First-principles data

Within r2SCAN meta-GGA, BPt₂ [P6₃/mmc] is found to have a cell volume (6 atoms) of 76.50 Å³.
AgSc₃Se₈Y₂ [R3m] was studied in DFT (PBEsol), where its conventional cell volume (hexagonal axes, Z = 3) equals 1092 Å³.
Within PW91, AuYZn [I4mm] is found to have a unit cell volume of 125.3 Å³ and a number of atoms in the cell of 6.
Ag₃Pd₄ [Immm] was studied in r2SCAN meta-GGA, where its unit cell volume (14 atoms) equals 221.6 Å³ and its volume per atom equals 15.83 Å³.
TbScO3 [Pnma] was studied in vdW-DF-cx, where its cell volume V (Z = 4) equals 243.8 Å³.
WTaTiC3 [P-6] was studied in DFT (PBEsol), where its cell volume (6 atoms) equals 64.34 Å³.
Mg₂Pb₅S₅Se₂ [R3m] was studied in PET-OMAD-S (machine-learned potential), where its volume of the conventional unit cell (hexagonal axes, Z = 3) equals 1009 Å³ and its volume per atom equals 24.03 Å³.
Cd₂CoGa₂ [I4₁/amd] was studied in DFT (PBE), where its cell volume V equals 373.6 Å³ and its number of formula units Z equals 4.